First-principles data

r2SCAN gives the rubidium uranium oxide Rb$_2$UO$_4$ (I4/mmm) an avg. Bader vol. (Rb) of 26.0 Å³, an avg. Bader vol. (U) of 14.2 Å³ and an avg. Bader vol. (O) of 16.3 Å³.
r2SCAN with HSE06 band edges predicts that an oxygen vacancy defect (Vac$_{O}$) in BaCl$_2$·H$_2$O (Pnma) (remark: further charges may be stable) has a (0/2+) transition level above the valence band of 1.83 eV and a (0/2+) transition level below the conduction band of 4.78 eV.
r2SCAN+rVV10 predicts that CdZnAsBr (R3m) has a PDOS(E$_F$) of cadmium 4d orbitals per eV per atom of Cd of 0.00, a PDOS(E$_F$) of zinc 3d orbitals per eV per atom of Zn of 0.003, a PDOS(E$_F$) of arsenic 4s orbitals per eV per atom of As of 0.00, a PDOS(E$_F$) of arsenic 4p orbitals per eV per atom of As of 0.050 and a PDOS(E$_F$) of bromine 4p orbitals per eV per atom of Br of 0.00.
r2SCAN predicts that the tungsten boride W$_3$B$_2$ (P4/mbm) has a hyperbolic bandwidth of 0.00 eV, a chroma √(a*² + b*²) of 9, a CIE L* of 84, an a* (+ red, − green) of 2, a b* (yellowness/blueness) of 8 and a smallest principal plasma frequency ħω_p of 5.51 eV.